Simulation summary

Calculations on Ga₃SbSe₃ (R3m, No. 160) with r2SCAN+rVV10 yield a unit cell volume (hexagonal axes, 21 atoms) of 535.9 Å³ and a volume per atom of 25.52 Å³. With PBE+D3, we obtain for ilmenite NaBiO3 (R-3) a unit cell volume (hexagonal axes, Z = 6) of 452.5 Å³.